According to RPBE, Cd3BeS2Se2 (P3m1) has a cell volume of 202.3 Å³, a number of formula units Z of 1 and a volume per atom of 25.29 Å³.

According to DFT-r2SCAN, CuNiCo4Se8 (F-43m) has a cell volume of 968.2 Å³, a number of atoms in the cell of 56 and a volume per atom of 17.29 Å³.

According to DFT-r2SCAN, Au2Ag2Ga (Cmcm) has a cell volume of 356.2 Å³, a number of atoms in the cell of 20 and a volume per atom of 17.81 Å³.

At the rev-vdW-DF2 level, Cd2GaTaBi4 (Pmm2) shows a cell volume (8 atoms) of 292.4 Å³ and a volume per atom of 36.55 Å³.

At the r2SCAN+D3(BJ) level, C8H8O2Te2 (P-1) shows a cell volume of 230.6 Å³, a number of atoms in the cell of 20 and a volume per atom of 11.53 Å³.

At the r2SCAN+rVV10 level, LaOBr (P4/nmm) shows a cell volume of 127.3 Å³ and a number of atoms in the cell of 6.

According to SevenNet-l3i5+D3(BJ) (machine-learned potential), TiSHI (R3m) has a cell volume (hexagonal axes, Z = 3) of 204.1 Å³.

According to DFT-r2SCAN, TaRh2 (P63/mmc) has a cell volume (6 atoms) of 90.59 Å³ and a volume per atom of 15.10 Å³.

At the AM05 level, Ba2MgWS6 (Fm-3m) shows a cell volume of 905.6 Å³ and a number of formula units Z of 4.

According to PBE+D3, dilithium cuprate (Immm) has a cell volume (Z = 2) of 96.10 Å³.

According to optB86b-vdW, ZrIrCuIn (F-43m) has a cell volume of 271.5 Å³ and a number of formula units Z of 4.

According to r2SCAN+D3(BJ), MgAl2Se4 (R-3m) has a cell volume (hexagonal axes) of 499.1 Å³, a number of atoms in the cell of 21 and a volume per atom of 23.77 Å³.

At the MEAM (force field) level, MnFe2Ni (R-3m) shows a cell volume (hexagonal axes, Z = 3) of 141.3 Å³.

According to DFT-r2SCAN, SnBi2Sb2 (P-3m1) has a cell volume of 495.3 Å³, a number of formula units Z of 3 and a volume per atom of 33.02 Å³.

According to DFT-PBEsol, Cr2Ni5Pt (I4/mmm) has a cell volume (16 atoms) of 182.4 Å³.

At the DFT-r2SCAN level, HfInGa2 (P4/mmm) shows a cell volume of 81.52 Å³, a number of formula units Z of 1 and a volume per atom of 20.38 Å³.

At the PBE+U level, Na2CoF4 (P21/c) shows a cell volume of 433.4 Å³ and a number of atoms in the cell of 28.

According to DFT-r2SCAN, V5CrFe4 (P4/mmm) (remark: doubtful) has a cell volume of 128.0 Å³, a number of formula units Z of 1 and a volume per atom of 12.80 Å³.

According to DFT-r2SCAN, Sn5Te6 (C2/m) has a cell volume (Z = 2) of 725.3 Å³ and a volume per atom of 32.97 Å³.

At the DFT-r2SCAN level, SrRuAlO6 (P312) shows a cell volume (Z = 1) of 116.8 Å³.

According to DFT-r2SCAN, Sn5C3Si2 (Imm2) has a cell volume of 411.1 Å³ and a number of formula units Z of 2.

At the DFT-HSE06 level, GaAl4P5 (Cmc21) shows a cell volume (40 atoms) of 820.8 Å³ and a volume per atom of 20.52 Å³.

At the DFT-PBEsol level, In2GaPAs2 (P3m1) shows a cell volume of 155.0 Å³ and a number of atoms in the cell of 6.

At the optB88-vdW level, filled skutterudite LaRu4Sb12 shows a cell volume of 833.0 Å³ and a number of atoms in the cell of 34.

At the DFT-HSE06 level, YGa2 (P6/mmm) shows a cell volume (Z = 1) of 62.97 Å³.

According to DFT-r2SCAN, Sc8O2N (P-3m1) has a cell volume (Z = 1) of 210.2 Å³.

According to AM05, CsAuZnSe2 (Cmme) has a cell volume (20 atoms) of 582.7 Å³.

According to DFT-r2SCAN, Lu2PuO6 (Immm) has a cell volume (Z = 2) of 215.6 Å³.

According to PET-OMat-S (machine-learned potential), Pd2CuAl3 (P4/mmm) has a cell volume (Z = 1) of 84.93 Å³.

According to DFT-r2SCAN, SnGe (P2/c) has a cell volume of 92.69 Å³, a number of formula units Z of 2 and a volume per atom of 23.17 Å³.

At the SevenNet-l3i5 (machine-learned potential) level, Cu2HgGeS2Te2 (C2) shows a cell volume of 394.1 Å³ and a number of formula units Z of 2.

At the r2SCAN+rVV10 level, Ti4CO2 (R3m) shows a cell volume (hexagonal axes, Z = 3) of 231.0 Å³.